DFT results

* Ag3PdCu2Sn2 (space group Amm2): SevenNet-0 (machine-learned potential) unit cell volume 276.0 Å³, number of atoms in the cell 16
* TaCaO3 (space group R3c, no. 161): r²SCAN unit cell volume (hexagonal axes, Z = 6) 370.3 Å³